First-principles data

When Cs2AgBiBr6 in Fm-3m (at 1 GPa) is calculated with LDA, the hole effective mass (harmonic mean over directions) is 0.341 m_0.
When Ba2Ca2O2SeTe in P3m1 is calculated with r2SCAN, the hole effective mass (harmonic mean over directions) is 0.906 m_0.
When C$_{18}$H$_{12}$N$_4$ in P$\bar{1}$ (at 1.5 gigapascals) is calculated with PBEsol+D3 (remark: doubtful), the hole effective mass (harmonic mean over directions) is 0.585 m_0.
We ran PBEsol on KAuO in I4/mmm and found that its hole effective mass (harmonic mean over directions) is 3.392 m_0, its modulus of rigidity (Hill average) is 15.21 GPa, its Hill-averaged Young's modulus is 39.61 GPa, its single-crystal elastic constant C11 is 64.94 GPa and its single-crystal elastic constant C12 is 28.58 GPa.
When Ti$_2$N$_2$O in I4/mmm is calculated with TM (remark: doubtful), the hole effective mass (harmonic mean over directions) is 0.540 m_0.
We ran vdW-DF-cx on Ba$_2$GeSe$_2$S$_2$ in P2$_1$/m (at the lattice parameters of Ba$_2$SiSe$_2$S$_2$) (remark: doubtful) and found that its hole effective mass (harmonic mean over directions) is 0.418 m_0.
We ran rMGGAC on K$_2$MgCdSb$_2$ in P$\bar{4}$m2 (remark: doubtful) and found that its hole effective mass (harmonic mean over directions) is 0.396 m_0.
When LaSn$_2$BiO$_6$ in R$\bar{3}$ (uniaxial strain ∥ [11$\bar{2}$0]: +1%) is calculated with PBEsol (remark: doubtful), the hole effective mass (harmonic mean over directions) is 1.743 m_0.